Formula & Space group & Case & Functional & CBM depth below vacuum [eV] \\
\hline
CdRb$_2$SbH & P2$_1$/m & (010) slab, 7.1 Å film & HSE06 & 1.58 \\
CrCaBaF$_7$ & P2/c & (010) slab, terminated by a half-occupied layer of F over 2 F, from the bulk band edges & HSE06 & 2.65 \\
Al$_2$CaO$_4$ & P2$_1$/m & (010) slab, 5.7 Å film & LDA & 1.69 \\
CaHOF & Pmn2$_1$ & (100) slab, 8.8 Å film & HSE06 & 1.06 \\
2H-MoSe$_2$ & - & (0001) slab, terminated by Se over Mo, from the bulk band edges & HSE06 & 3.98 \\
Ca$_3$SeS$_2$ & P-3m1 & (10-11) slab, terminated by a half-occupied layer of Ca over S, Ca and Se, from the bulk band edges & r2SCAN & 1.99 \\
CdO & P6$_3$/mmc & (10-11) slab, 8.2 Å film & PBEsol & 5.51 \\
CaSrO$_2$ & I4$_1$/amd & (001) slab, terminated by O over SrCa, from the bulk band edges & HSE06 & -0.36 \\